Calculated properties

W4MoSi (No. 129) by r²SCAN → unit-cell volume (Z = 2) 183.0 Å³, volume per atom 15.25 Å³
ordered Ta0.5Nb0.5Se4 (No. 89) by GGA-PBEsol → unit-cell volume (10 atoms) 221.0 Å³
Ba16CeHf7O32 (No. 123) by PBE0 → unit cell volume 948.1 Å³, number of formula units Z 1
Tl2LiInCl6 (No. 164) by MACE-MPA-0 (machine-learned potential) → conventional cell volume (Z = 1) 287.1 Å³
CsCuS (No. 63) by r²SCAN+rVV10 → unit-cell volume 391.4 Å³, number of atoms in the cell 12
CaBi2 (No. 63) by SevenNet-0 (machine-learned potential) → volume of the conventional unit cell 378.9 Å³, number of formula units Z 4
ZnPtO2 (No. 131) by r²SCAN → unit cell volume 199.4 Å³, number of atoms in the cell 16
La3Tl5 (Cmcm) by r²SCAN → volume of the unit cell (32 atoms) 965.4 Å³
Li7SbO6 (No. 146) by r²SCAN → unit cell volume (hexagonal axes) 385.1 Å³, number of atoms in the cell 42, volume per atom 9.170 Å³
Ba2MgSO6 (Fm-3m) by PET-MAD-S 1.6+D3(BJ) (machine-learned potential) → cell volume V 469.7 Å³, number of atoms in the cell 40, volume per atom 11.74 Å³
Mg2GeAs2 (No. 8) by HSE → unit-cell volume (10 atoms) 223.3 Å³, volume per atom 22.33 Å³
Hf2TiNi9 (No. 123) by r²SCAN → unit cell volume 146.4 Å³, number of atoms in the cell 12
CsRb3O2 (No. 115) by r²SCAN+rVV10 → volume of the unit cell 157.4 Å³, number of formula units Z 1
Nb2VC2 (No. 12) by GGA-PBEsol → conventional cell volume (Z = 4) 239.2 Å³
Fe3(OH)F5 (P1) by r²SCAN+U → unit cell volume 230.0 Å³, number of atoms in the cell 20, volume per atom 11.50 Å³
La3AgGeTe7 (No. 173) by r²SCAN+rVV10 → unit cell volume 761.3 Å³, number of atoms in the cell 24, volume per atom 31.72 Å³
V2GeC (No. 194) by r²SCAN+SOC → cell volume (8 atoms) 93.90 Å³
GaB7P8 (No. 25) by r²SCAN+D3(BJ) → volume of the conventional unit cell 274.4 Å³, number of atoms in the cell 16, volume per atom 17.15 Å³
Ta2VMoC4 (No. 160) by GGA-PBEsol → unit-cell volume (hexagonal axes, Z = 3) 245.4 Å³
Ba6IrPd2 (Pnnm) by r²SCAN → unit cell volume 795.2 Å³, number of formula units Z 2
ordered Si2.25Ge0.75N4 (No. 1) by PET-OMat-S (machine-learned potential) → unit-cell volume (28 atoms) 312.7 Å³
NbAg (No. 221) by PET-OMAD-S (machine-learned potential) → cell volume V 34.82 Å³, number of atoms in the cell 2
Li3NbO4 (trilithium niobate) (No. 139) by HSE → cell volume 142.5 Å³, number of atoms in the cell 16
CdSnO3 (R32) by GGA-PBEsol → unit cell volume (hexagonal axes) 386.3 Å³, number of atoms in the cell 30, volume per atom 12.88 Å³
KNa2CrO4 (No. 121) by r²SCAN+U → cell volume V (Z = 2) 236.3 Å³
zeta-niobia by MACE-MPA-0 (machine-learned potential) → unit cell volume (28 atoms) 359.8 Å³
LiSbOSe (No. 160) by vdW-DF-C09 → volume of the conventional unit cell (hexagonal axes, 12 atoms) 207.5 Å³, volume per atom 17.30 Å³
Ti2VMoN2 (No. 44) by GGA-PBEsol → unit cell volume (Z = 2) 140.3 Å³, volume per atom 11.70 Å³
Rh (metallic rhodium) (No. 63) by r²SCAN → cell volume 222.4 Å³, number of atoms in the cell 16
InGaTe3 (No. 36) by r²SCAN+D3(BJ)-ATM → volume of the conventional unit cell (20 atoms) 648.8 Å³, volume per atom 32.44 Å³
NaLaSnO4 (No. 129) by MACE-MPA-0 (machine-learned potential) → cell volume V (Z = 2) 209.4 Å³
Ag7AuGe2Sb (No. 8) by r²SCAN → unit cell volume 401.3 Å³, number of formula units Z 2